Computed values

MgTi4InN2 (P-6m2) by r2SCAN -> unit cell volume 115.9 Å³, number of formula units Z 1